| compound | symmetry | functional | result |
|---|---|---|---|
| Ru5Pt4 | I4/mmm, no. 139 | r2SCAN | cell volume V (Z = 2) 256.7 Å³ |
| Sr2Sc2O5 | C2/m, no. 12 | HSE06 | cell volume V 266.6 Å³; number of atoms in the cell 18 |
| B33 TiNi | Cmcm, no. 63 | r2SCAN | cell volume V 108.1 Å³; number of atoms in the cell 8; volume per atom 13.51 Å³ |
| PrAl2Si2 | P-3m1 | PET-OMat-S (machine-learned potential) | cell volume V 107.1 Å³; number of atoms in the cell 5 |
| LiCo2F6 | C2, no. 5 | r2SCAN+U | cell volume V (18 atoms) 189.9 Å³ |
| BiGeTe3 | P-31m, no. 162 | r2SCAN+rVV10 | cell volume V (10 atoms) 342.3 Å³ |
| Ta2MoO6 | P-31m, no. 162 | r2SCAN+U | cell volume V 107.2 Å³; number of atoms in the cell 9 |
| Ag3NbS3Se | R3m, no. 160 | rMS-RPBEl | cell volume V (hexagonal axes) 687.6 Å³; number of formula units Z 3; volume per atom 28.65 Å³ |
| Ti3VC2Si2 | P3m1, no. 156 | r2SCAN | cell volume V (Z = 1) 99.19 Å³ |
| A15 Mo3Os | Pm-3n, no. 223 | r2SCAN | cell volume V 122.7 Å³; number of atoms in the cell 8 |
| Rb2Y2SeS3 | P3m1, no. 156 | r2SCAN+rVV10 | cell volume V 221.6 Å³; number of atoms in the cell 8 |
| Pt6SiSb | P4/mmm | BLYP | cell volume V (8 atoms) 137.7 Å³ |
| LiGe | I41/a | HSE06 | cell volume V (32 atoms) 546.6 Å³; volume per atom 17.08 Å³ |
| La2Ir5B2 | R-3m | r2SCAN | cell volume V (hexagonal axes) 850.0 Å³; number of formula units Z 6; volume per atom 15.74 Å³ |
| Ta5W2 | C2/m, no. 12 | PBEsol | cell volume V (Z = 2) 238.3 Å³; volume per atom 17.02 Å³ |
| Mo3IrRuAl3 | P3m1, no. 156 | PET-OMAD-S (machine-learned potential) | cell volume V 122.8 Å³; number of formula units Z 1 |
| CsBaI3 | Pm-3m, no. 221 | AM05 | cell volume V 286.5 Å³; number of atoms in the cell 5; volume per atom 57.29 Å³ |
| W2N3 | Cm, no. 8 | r2SCAN | cell volume V 217.4 Å³; number of formula units Z 4 |
| zinc-blende SiC | - | PBEsol | cell volume V 83.82 Å³; number of atoms in the cell 8; volume per atom 10.48 Å³ |
| YCoC2 | Amm2, no. 38 | r2SCAN | cell volume V 95.58 Å³; number of formula units Z 2 |
| TiSi2O6 | C2, no. 5 | r2SCAN | cell volume V (18 atoms) 257.2 Å³ |
| Ni2AlZr2N5 | P3m1, no. 156 | r2SCAN | cell volume V 130.7 Å³; number of atoms in the cell 10 |
| Ta2NbSn3Se6 | P-62m, no. 189 | r2SCAN | cell volume V (12 atoms) 284.6 Å³; volume per atom 23.71 Å³ |
| CsAlTe2 | C2/c | HSE06 | cell volume V (Z = 4) 686.0 Å³ |
| Y3Ni6Al2 | Im-3m, no. 229 | r2SCAN | cell volume V (44 atoms) 700.5 Å³ |
| In5As3P2 | R3m | r2SCAN+rVV10 | cell volume V (hexagonal axes, 30 atoms) 810.9 Å³ |
| Sr2Pd3In | R-3m, no. 166 | r2SCAN | cell volume V (hexagonal axes, 18 atoms) 394.6 Å³ |
| Na2SnBi5 | I4/mmm, no. 139 | MACE-MPA-0 (machine-learned potential) | cell volume V 481.5 Å³; number of atoms in the cell 16 |
| CdZnHg2SeTe3 | Cm | Stillinger-Weber (force field) | cell volume V 493.5 Å³; number of formula units Z 2 |
| MnCo4Ge6 | I-42m, no. 121 | r2SCAN | cell volume V 317.0 Å³; number of atoms in the cell 22 |
| VAu2 | Cmcm, no. 63 | BLYP | cell volume V 216.7 Å³; number of atoms in the cell 12; volume per atom 18.06 Å³ |
| ZrWGe | P4/nmm | r2SCAN | cell volume V (Z = 2) 106.3 Å³ |